Task: estimate the DFT-r2SCAN result for Eu<sub>2</sub>H<sub>3</sub>Br (space group No. 164) (at 300 K).
Answer: κ<sub>ph</sub> 2.8 W/m·K, monoisotopic lattice thermal conductivity 2.8 W/m·K, polycrystalline lattice thermal conductivity (100 nm grain size) 2.4 W/m·K, lattice contribution to the thermal diffusivity 1.7 mm²/s, isochoric volumetric heat capacity 1.61 MJ/(m³ K) and heat-capacity-weighted anharmonic linewidth-to-frequency ratio in percent 4.2

Task: estimate the DFT-r2SCAN result for PrZr<sub>2</sub>F<sub>11</sub> (space group No. 72) (at 300 K).
Answer: κ<sub>ph</sub> 1.2 W/m·K, monoisotopic lattice thermal conductivity 1.2 W/m·K, polycrystalline lattice thermal conductivity (100 nm grain size) 1.1 W/m·K, lattice contribution to the thermal diffusivity 0.53 mm²/s, isochoric volumetric heat capacity 2.27 MJ/(m³ K) and heat-capacity-weighted anharmonic linewidth-to-frequency ratio in percent 6.4

Q: What does r²SCAN+U give for Cu2NiO4 (space group C2/c) (at 600 K)?
A: The κ<sub>ph</sub> is 4.0 W/m·K, the monoisotopic lattice thermal conductivity is 4.0 W/m·K, the polycrystalline lattice thermal conductivity (100 nm grain size) is 3.3 W/m·K, the lattice contribution to the thermal diffusivity is 1.0 mm²/s, the isochoric volumetric heat capacity is 3.94 MJ/(m³ K) and the heat-capacity-weighted anharmonic linewidth-to-frequency ratio in percent is 4.7.

Task: estimate the r²SCAN+U result for HfTaMoO<sub>6</sub> (space group No. 163) (at 300 K).
Answer: κ<sub>ph</sub> ∥ a 13 W/m·K, b-axis lattice thermal conductivity 13 W/m·K and c-axis phonon thermal conductivity k<sub>ph</sub> 9.2 W/m·K

Q: What does DFT-r2SCAN give for RbBe<sub>2</sub>P<sub>3</sub>O<sub>10</sub> (space group No. 15) (at 600 K)?
A: The κ<sub>ph</sub> ∥ a is 2.1 W/m·K, the b-axis lattice thermal conductivity is 1.5 W/m·K and the c-axis phonon thermal conductivity k<sub>ph</sub> is 1.3 W/m·K.

Q: What does r²SCAN+rVV10 give for InTeBr (space group P21/c) (at 300 K)?
A: The κ<sub>ph</sub> is 0.71 W/m·K, the monoisotopic lattice thermal conductivity is 0.71 W/m·K, the polycrystalline lattice thermal conductivity (100 nm grain size) is 0.58 W/m·K, the lattice contribution to the thermal diffusivity is 0.61 mm²/s, the isochoric volumetric heat capacity is 1.16 MJ/(m³ K) and the heat-capacity-weighted anharmonic linewidth-to-frequency ratio in percent is 2.8.

Q: What does DFT-r2SCAN give for BaNb<sub>2</sub>O<sub>6</sub> (barium metaniobate) (space group No. 12) (at 600 K)?
A: The κ<sub>ph</sub> ∥ a is 1.8 W/m·K, the b-axis lattice thermal conductivity is 2.7 W/m·K and the c-axis phonon thermal conductivity k<sub>ph</sub> is 1.3 W/m·K.

Task: estimate the DFT-r2SCAN result for Nd<sub>2</sub>Ta<sub>2</sub>O<sub>7</sub>Cl<sub>2</sub> (space group No. 12) (at 300 K).
Answer: κ<sub>ph</sub> ∥ a 4.4 W/m·K, b-axis lattice thermal conductivity 11 W/m·K and c-axis phonon thermal conductivity k<sub>ph</sub> 4.4 W/m·K

Q: What does r²SCAN+U+rVV10 give for Mn3PtO8 (space group R-3m) (at 600 K)?
A: The κ<sub>ph</sub> is 25 W/m·K, the monoisotopic lattice thermal conductivity is 25 W/m·K, the polycrystalline lattice thermal conductivity (100 nm grain size) is 15 W/m·K, the lattice contribution to the thermal diffusivity is 7.2 mm²/s, the isochoric volumetric heat capacity is 3.46 MJ/(m³ K) and the heat-capacity-weighted anharmonic linewidth-to-frequency ratio in percent is 0.84.

Task: estimate the r²SCAN+U result for NiAl2O4 (space group P4122) (at 600 K).
Answer: κ<sub>ph</sub> 15 W/m·K, monoisotopic lattice thermal conductivity 15 W/m·K, polycrystalline lattice thermal conductivity (100 nm grain size) 8.2 W/m·K, lattice contribution to the thermal diffusivity 3.7 mm²/s, isochoric volumetric heat capacity 4.00 MJ/(m³ K) and heat-capacity-weighted anharmonic linewidth-to-frequency ratio in percent 1.4

Q: What does DFT-r2SCAN give for Eu<sub>2</sub>(CN<sub>2</sub>)Cl<sub>2</sub> (space group No. 12) (at 600 K)?
A: The κ<sub>ph</sub> is 1.8 W/m·K, the monoisotopic lattice thermal conductivity is 1.8 W/m·K, the polycrystalline lattice thermal conductivity (100 nm grain size) is 1.4 W/m·K, the lattice contribution to the thermal diffusivity is 0.97 mm²/s, the isochoric volumetric heat capacity is 1.83 MJ/(m³ K) and the heat-capacity-weighted anharmonic linewidth-to-frequency ratio in percent is 5.7.

Q: What does r²SCAN+U+rVV10 give for CsVCl3 (space group P63/mmc) (at 300 K)?
A: The κ<sub>ph</sub> is 1.9 W/m·K, the monoisotopic lattice thermal conductivity is 1.9 W/m·K, the polycrystalline lattice thermal conductivity (100 nm grain size) is 1.7 W/m·K, the lattice contribution to the thermal diffusivity is 1.3 mm²/s, the isochoric volumetric heat capacity is 1.46 MJ/(m³ K) and the heat-capacity-weighted anharmonic linewidth-to-frequency ratio in percent is 2.7.

Q: What does DFT-r2SCAN give for Gd<sub>4</sub>Al<sub>4</sub>O<sub>11</sub> (space group No. 6) (at 600 K)?
A: The κ<sub>ph</sub> is 3.9 W/m·K, the monoisotopic lattice thermal conductivity is 3.9 W/m·K, the polycrystalline lattice thermal conductivity (100 nm grain size) is 3.1 W/m·K, the lattice contribution to the thermal diffusivity is 1.1 mm²/s, the isochoric volumetric heat capacity is 3.52 MJ/(m³ K) and the heat-capacity-weighted anharmonic linewidth-to-frequency ratio in percent is 4.4.

Q: What does DFT-r2SCAN give for Ba<sub>3</sub>MgGeN<sub>4</sub> (space group No. 52) (at 600 K)?
A: The κ<sub>ph</sub> is 1.3 W/m·K, the monoisotopic lattice thermal conductivity is 1.4 W/m·K, the polycrystalline lattice thermal conductivity (100 nm grain size) is 1.2 W/m·K, the lattice contribution to the thermal diffusivity is 0.63 mm²/s, the isochoric volumetric heat capacity is 2.13 MJ/(m³ K) and the heat-capacity-weighted anharmonic linewidth-to-frequency ratio in percent is 5.0.

Q: What does r²SCAN+U give for MnPtSbO<sub>6</sub> (space group No. 15) (at 600 K)?
A: The κ<sub>ph</sub> is 5.9 W/m·K, the monoisotopic lattice thermal conductivity is 5.9 W/m·K, the polycrystalline lattice thermal conductivity (100 nm grain size) is 4.6 W/m·K, the lattice contribution to the thermal diffusivity is 1.7 mm²/s, the isochoric volumetric heat capacity is 3.43 MJ/(m³ K) and the heat-capacity-weighted anharmonic linewidth-to-frequency ratio in percent is 2.0.

Q: What does r²SCAN+U give for CrHfTaO6 (space group P42nm) (at 300 K)?
A: The κ<sub>ph</sub> is 12 W/m·K, the monoisotopic lattice thermal conductivity is 12 W/m·K, the polycrystalline lattice thermal conductivity (100 nm grain size) is 6.4 W/m·K, the lattice contribution to the thermal diffusivity is 4.3 mm²/s, the isochoric volumetric heat capacity is 2.71 MJ/(m³ K) and the heat-capacity-weighted anharmonic linewidth-to-frequency ratio in percent is 1.6.

Task: estimate the DFT-r2SCAN result for TaNiGa (space group F-43m) (at 300 K).
Answer: κ<sub>ph</sub> 27 W/m·K, monoisotopic lattice thermal conductivity 28 W/m·K, polycrystalline lattice thermal conductivity (100 nm grain size) 11 W/m·K, lattice contribution to the thermal diffusivity 11 mm²/s, isochoric volumetric heat capacity 2.48 MJ/(m³ K) and heat-capacity-weighted anharmonic linewidth-to-frequency ratio in percent 0.47

Task: estimate the DFT-r2SCAN result for Ag<sub>4</sub>SnP<sub>10</sub> (space group No. 160) (at 600 K) (remark: metallic, and in good metals electrons carry most of the heat; the lattice part leaves out scattering by electrons, so may be too high).
Answer: κ<sub>ph</sub> 1.2 W/m·K, monoisotopic lattice thermal conductivity 1.2 W/m·K, polycrystalline lattice thermal conductivity (100 nm grain size) 0.87 W/m·K, lattice contribution to the thermal diffusivity 0.60 mm²/s, isochoric volumetric heat capacity 1.97 MJ/(m³ K) and heat-capacity-weighted anharmonic linewidth-to-frequency ratio in percent 4.7

Task: estimate the DFT-r2SCAN result for Pr<sub>3</sub>WO<sub>6</sub>Cl<sub>3</sub> (space group No. 176) (at 300 K).
Answer: κ<sub>ph</sub> ∥ a 2.3 W/m·K, b-axis lattice thermal conductivity 2.3 W/m·K and c-axis phonon thermal conductivity k<sub>ph</sub> 5.1 W/m·K

Q: What does r²SCAN+rVV10 give for Ba<sub>4</sub>BiAsO (space group No. 107) (at 300 K)?
A: The κ<sub>ph</sub> ∥ a is 0.89 W/m·K, the b-axis lattice thermal conductivity is 0.89 W/m·K and the c-axis phonon thermal conductivity k<sub>ph</sub> is 0.63 W/m·K.